crystal & space group & system & theory & remark & result \\
\hline
MgMoN2 & P63/mmc & - & rev-vdW-DF2 & - & calculated largest energy gap near the Fermi level 0.797 eV; calculated electronic gap between occupied and empty levels 0.797 eV \\
HfZrS2Te2 & - & neutral zirconium monovacancy in a sheet, 36-atom cell & HISS & doubtful & calculated largest energy gap near the Fermi level 0.549 eV; calculated electronic gap between occupied and empty levels 0.549 eV; total magnetic moment per cell 2 μ_B \\